DFT results

## B2P2O7F2 (P2_12_12)
DFT (r2SCAN) results
calculated energy band gap: 6.8 eV

## InAlAsSb (P3m1)
hybrid DFT (HSE06) results
calculated max. energy gap near EF: 0.806 eV
calculated HOMO-LUMO gap: 0.806 eV

## Hf2TaWN2 (P4mm)
DFT (PBEsol) results
K0: 175 GPa

## Mg3BiSb (C2/m)
DFT (PBE) results
E_f: -0.3 eV per atom

## TiTaH3 (Cmmm)
DFT (r2SCAN) results
mean atomic volume: 8 Å^3/atom

## LuYAl2O6 (Pmc2_1), temperature: 300, grain: 20, mass of: Y, mass: 175.0
Boltzmann equation in r2SCAN, with Y's mass set to 175 results
share of κ_lat due to interband phonon tunnelling at 300 K (r2SCAN, Boltzmann equation, mass substitution on one element): 5 %
r2SCAN BTE 4ph share of heat-carrying phonon scattering at T = 300 K with mass substitution on one element: 5 %
mean free path above which phonons carry half of the heat at 300 K (Boltzmann transport equation, r²SCAN, altered mass for one element): 96.8 nm
average lattice thermal conductivity at 300 K for a grain size of 20 nm (BTE, r2SCAN, atomic mass of one element modified): 3.60 W/m-K

## rock-salt PbSe (Fm-3m)
GW (G0W0 from PBE) results
calculated smallest valence-to-conduction band gap at the same k-point: 0.605 eV
measured: smallest direct gap 0.29 eV (rocksalt, 300 K)

## C3N4 (I-42m)
DFT (r2SCAN) results
remark: without LO-TO splitting
highest Γ-point phonon frequency: 1244 cm⁻¹

## Ge2PoO6 (P-31m)
DFT (r2SCAN) results
electron band mass: 0.86 m_e

## KLiSi2O5 (P2_1), gap: HSE06, wavelength: 589, thickness: 500
an independent-particle absorption spectrum (r2SCAN, shifted to HSE06's gap) results
Abbe no.: 77.8

## BaMgS2 (R-3m)
hybrid DFT (HSE06) results
calculated energy band gap: 2.9 eV

## Rb2Th2O5 (C2/m)
DFT (PBE) results
mean atomic volume: 22 Å^3/atom

## quartz (SiO2) (P3_121), ε_biax = -1.2% in the (0001) plane
PET-OMAD-S (machine-learned potential) results
lattice thermal conductivity at 300 K, averaged over x, y and z: 6.892 W/m-K
in-plane (⊥ c) lattice thermal conductivity at 300 K: 5.023 W/m-K
c-axis component of the lattice thermal conductivity tensor at 300 K: 10.63 W/m-K
mean κ_lat of the monoisotopic crystal at T = 300 K: 6.907 W/m-K
measured: unstrained SiO2 (low quartz, P3121): thermal conductivity 6.5 W/(m K) (single crystal, in the basal plane, 298 K); unstrained SiO2 (quartz, P3121): thermal conductivity 7.6 W/(m K) (293 K), thermal conductivity 12.6 W/(m K) (single crystal, along c, 298 K)

## Sr3PbSe4 (I4/mmm)
r2SCAN+rVV10 results
mass density: 5.43 g/cm3
energy relative to competing phases: 2 meV per atom
E_coh: 4.43 eV per atom

## Cs2PdBr4 (P4/mmm)
an independent-particle absorption spectrum (r2SCAN+rVV10, shifted to HSE06's gap) results
birefringence (λ = 589 nm): 0.252
RI at 589 nm: 1.82
calculated blueshift of the optical absorption onset from the electronic band gap: 0.75 eV

## MgAlSiN3 (P2_1)
hybrid DFT (HSE06) results
E_f: -1.3 eV per atom

## Ti2AsTe2 (R-3m)
rev-vdW-DF2 results
mean atomic volume: 23 Å^3/atom

## LiSbS2 (Cc)
hybrid DFT (HSE06) results
magnetic moment per atom: 0.0 μB per atom

## Pt2SeS (P-4m2)
DFT (r2SCAN) results
E_f: -0.4 eV per atom

## α-SnSe (Pnma)
DFT (PBE) results
mass density: 5.87 g/cm3
energy relative to competing phases: -123 meV per atom
E_coh: 3.33 eV per atom
measured: density 6.179 g/cm³, cohesive energy 619 kJ/mol (heats of formation)

## YbBi2O4I (P4/mmm)
DFT (r2SCAN) results
mass density: 8.90 g/cm3
energy relative to competing phases: -45 meV per atom
E_coh: 4.35 eV per atom

## Cu3Au-type Pt3Zn
PET-OMAD-S (machine-learned potential) results
Poisson's ratio (Hill): 0.353
polycrystalline longitudinal elastic wave velocity vl: 4.062 km s⁻¹
vt (polycrystal): 1.938 km s⁻¹
Debye characteristic temperature from elastic data: 266.0 K

## L12 Pt3Cu
PET-OMat-S (machine-learned potential) results
mean atomic volume: 15 Å^3/atom

## CaCu2SnSe4 (I-4), Co on the Cu site (site 1 of 2), 1-in-8 replacement
DFT (PBEsol) results
total magnetic moment per cell: 2.076 Bohr magnetons
maximum atom-resolved spin moment: 1.729 Bohr magnetons

## AlBAs2 (R3m), +0.8% biaxial strain in the (0001) plane
MACE-MPA-0 (machine-learned potential) results
mean atomic volume: 19 Å^3/atom

## spinel NiRh2S4
PBEsol+DMFT at 600 K with a fixed double counting, paramagnetic results
DMFT spectral gap in the paramagnetic state: 0.0 eV
m*/m_DFT from DMFT: 1.3
Sommerfeld constant per formula unit calculated within DMFT: 11.1 mJ/(mol K²)
largest DMFT instantaneous local moment m_inst along the spin quantisation axis: 1.21 Bohr magnetons
largest persistent on-site moment along one axis in the paramagnetic DMFT solution: 0.2 Bohr magnetons

## CSi5N8 (I-4)
GFN1-xTB (tight binding) results
mh* (harmonic average over directions): 2.343 m_e

## FeCrO3 (R-3)
DFT (r2SCAN) results
E_f: -2.1 eV per atom

## Li2Al3Sn (P4/mmm)
DFT (PBEsol) results
line resistivity at 8 nm linewidth and 300 K (square cross-section): 10.6 μΩ-cm

## TlBiO2 (P2_1/m)
r2SCAN+rVV10 results
mass density: 9.23 g/cm3
energy relative to competing phases: -6 meV per atom
E_coh: 3.75 eV per atom

## La3Y (P6_3/mmc), Lu on the Y site, 1-in-6 replacement
SevenNet-0 (machine-learned potential) results
ΔE_sub: 0.0 eV

## NaBiTi2O6 (R3), wavelength: 1064
at 1064 nm, r2SCAN carried to HSE06's gap by Miller's rule results
largest effective NLO coefficient among phase-matching directions at 1064 nm: 11.28 pm/V
NLO FOM d²/n³ (phase-matched, 1064 nm): 9.41 pm²/V²
powder d_eff (λ = 1064 nm): 14.35 pm/V
maximum SHG coefficient d for parallel pump and harmonic polarizations at 1064 nm: 22.83 pm/V